Formula	Symmetry	Theory	Remark	net magnetic moment [μB per formula unit]
Ba4GaSb	Pnma	r²SCAN	-	0.00
Fe2RuNiB2	Fmm2	GGA-PBE	another spin order may be lower	4.77
Th7Co3	P63mc	GGA-PBE	-	0.00
LaCo7O12	Im-3	PBE+U	another spin order may be lower	2.0
CuCoW2O8	C2/c	PBE+U	-	0.00
ZrCo2Al	Pm-3m	GGA-PBEsol	another spin order may be lower	0.89
K3SbTe4	I-43m	r²SCAN+rVV10	-	0.00
cesium metavanadate	Pm-3m	r²SCAN+rVV10	-	0.00
BiInO2F2	P21/c	HSE	-	0.00
La2FeAlO6	Fm-3m	SCAN	another spin order may be lower	1.0
Cs2Ta(O2)F5	P1	r²SCAN	-	0.00
Ba2YFe3O8	P4/mmm	HSE	other calculations of this phase find no net moment	15.00
KCuSc2S4	Cmcm	HSEsol	-	0.00
Sr2Ag2CoO2Se2	I4/mmm	SOGGA11	another spin order may be lower	2.3
WMoCo6	P-6m2	r²SCAN	other calculations of this phase find no net moment	3.83
manganese ditelluride	Pa-3	GGA-PBEsol	other calculations of this phase find no net moment	2.96